Calculated properties

[DFT (r2SCAN)] Ni3Zn4 (R-3m, no. 166): absorption of a small sphere in water (400 to 700 nm) = 22 μm²/μm³, absorption of a small sphere in water (700 to 1350 nm) = 4.6 μm²/μm³
[DFT (r2SCAN)] Sc3ZrZn4 (P4/mmm, no. 123): absorption of a small sphere in water (400 to 700 nm) = 16 μm²/μm³, absorption of a small sphere in water (700 to 1350 nm) = 5.5 μm²/μm³
[DFT (r2SCAN)] Sc2Co2Sn (Immm, no. 71): absorption of a small sphere in water (400 to 700 nm) = 15 μm²/μm³, absorption of a small sphere in water (700 to 1350 nm) = 5.1 μm²/μm³
[DFT (r2SCAN)] Ni (I4/mmm): absorption of a small sphere in water (400 to 700 nm) = 14 μm²/μm³, absorption of a small sphere in water (700 to 1350 nm) = 3.5 μm²/μm³
[DFT (r2SCAN)] ScPd2AgAl2 (P-3m1, no. 164): absorption of a small sphere in water (400 to 700 nm) = 25 μm²/μm³, absorption of a small sphere in water (700 to 1350 nm) = 4.9 μm²/μm³
[DFT (r2SCAN)] NdMgGa (P-62m): absorption of a small sphere in water (400 to 700 nm) = 16 μm²/μm³, absorption of a small sphere in water (700 to 1350 nm) = 3.6 μm²/μm³
[DFT (r2SCAN)] Ti2Co3Ge (P63/mmc): absorption of a small sphere in water (400 to 700 nm) = 11 μm²/μm³, absorption of a small sphere in water (700 to 1350 nm) = 4.0 μm²/μm³
[DFT (r2SCAN)] Ca3Hf2TiAs6 (C2/m): absorption of a small sphere in water (400 to 700 nm) = 15 μm²/μm³, absorption of a small sphere in water (700 to 1350 nm) = 5.0 μm²/μm³
[DFT (r2SCAN)] Sr3AgAu2 (Cmmm, no. 65): absorption of a small sphere in water (400 to 700 nm) = 35 μm²/μm³, absorption of a small sphere in water (700 to 1350 nm) = 13 μm²/μm³
[DFT (r2SCAN)] DyMnGe (Pnma, no. 62): absorption of a small sphere in water (400 to 700 nm) = 15 μm²/μm³, absorption of a small sphere in water (700 to 1350 nm) = 5.4 μm²/μm³
[DFT (r2SCAN)] Ag5Ga3 (Pmm2, no. 25): absorption of a small sphere in water (400 to 700 nm) = 11 μm²/μm³, absorption of a small sphere in water (700 to 1350 nm) = 2.0 μm²/μm³
[DFT (r2SCAN)] DyIrSi (Pnma, no. 62): absorption of a small sphere in water (400 to 700 nm) = 12 μm²/μm³, absorption of a small sphere in water (700 to 1350 nm) = 5.5 μm²/μm³